First-principles data

We ran r²SCAN on tetragonal Ca2CuFeN2 (P4_2/mcm, no. 132) and found that its largest atomic moment is 2.37 μB, its magnetisation is 0.00 T and its lead of parallel spins over the best other order is -30.3 meV per magnetic atom.
When Sr2BiCoO6 (P21/c) is calculated with r2SCAN+U, the largest atomic moment is 2.93 μB, the magnetisation is 0.00 T and the lead of parallel spins over the best other order is -72 meV per magnetic atom.
We ran r²SCAN on monoclinic Gd2SiO5 and found that its largest atomic moment is 6.87 μB, its magnetisation is 0.00 T and its lead of parallel spins over the best other order is -2 meV per magnetic atom.
We ran r²SCAN on orthorhombic YCrS3 (Pnma, no. 62) (remark: the magnetic order is undecided) and found that its largest atomic moment is 2.73 μB, its magnetisation is 0.37 T and its lead of parallel spins over the best other order is 0.0 meV per magnetic atom.
We ran r²SCAN on Cs2ZnCoO4 (I-4) and found that its largest atomic moment is 2.94 μB, its magnetisation is 0.00 T and its lead of parallel spins over the best other order is -49.5 meV per magnetic atom.
We ran r²SCAN on tetragonal V3NiPt2 (P4/mmm, no. 123) and found that its largest atomic moment is 1.01 μB, its magnetisation is 0.00 T, its size of the spin polarisation at Fermi level is 0.0 % and its lead of parallel spins over the best other order is -33 meV per magnetic atom.
When tetragonal Cs3FeCl2F4 (P4/mmm, no. 123) is calculated with r2SCAN+U+rVV10, the largest atomic moment is 4.01 μB, the magnetisation is 0.00 T and the lead of parallel spins over the best other order is -102 meV per magnetic atom.
When LaUIr2Si6 (P4mm) is calculated with PBE, the largest atomic moment is 2.10 μB, the magnetisation is 0.16 T, the size of the spin polarisation at Fermi level is 55 % and the lead of parallel spins over the best other order is 3 meV per magnetic atom.
When rhombohedral UVF6 (R-3, no. 148) is calculated with r2SCAN+U, the largest atomic moment is 2.21 μB, the magnetisation is 0.46 T and the lead of parallel spins over the best other order is 10 meV per magnetic atom.
When tetragonal NaAgMnI4 (I-4, no. 82) is calculated with r2SCAN+rVV10, the largest atomic moment is 4.42 μB, the magnetisation is 0.00 T and the lead of parallel spins over the best other order is -1 meV per magnetic atom.
When trigonal Hf9Fe2Ni6 (P-31m, no. 162) is calculated with r²SCAN, the largest atomic moment is 1.38 μB, the magnetisation is 0.00 T, the size of the spin polarisation at Fermi level is 0.0 % and the lead of parallel spins over the best other order is -24 meV per magnetic atom.
When Ni3V2S6 (C2/m) is calculated with r²SCAN, the largest atomic moment is 1.36 μB, the magnetisation is 0.14 T and the lead of parallel spins over the best other order is -148 meV per magnetic atom.
When tetragonal LiFeAs (P4/nmm, no. 129) is calculated with r²SCAN, the largest atomic moment is 2.82 μB, the magnetisation is 0.00 T and the lead of parallel spins over the best other order is -121 meV per magnetic atom.
When HfTi2 (P6/mmm) is calculated with r²SCAN, the largest atomic moment is 0.71 μB, the magnetisation is 0.00 T, the size of the spin polarisation at Fermi level is 0.0 % and the lead of parallel spins over the best other order is -15 meV per magnetic atom.
We ran r²SCAN on tetragonal Zr6CoPd2 (I4/mcm, no. 140) and found that its largest atomic moment is 0.81 μB, its magnetisation is 0.00 T, its size of the spin polarisation at Fermi level is 0.0 % and its lead of parallel spins over the best other order is -6.2 meV per magnetic atom.
We ran r2SCAN+U on rhombohedral Na3MnCr3O8 (R-3m, no. 166) and found that its largest atomic moment is 2.71 μB, its magnetisation is 0.00 T and its lead of parallel spins over the best other order is -11 meV per magnetic atom.